DFT results

[r2SCAN] Mg2YAg (Cmcm), Ti substituting for Y, 1 in 8: cell length a = 4.082 Å, b-axis lattice constant = 10.73 Å, lattice parameter c = 8.396 Å, ⟨d⟩ from the doped site to its 13 NNs = 3.269 Å, change in average atomic volume = -1.462 %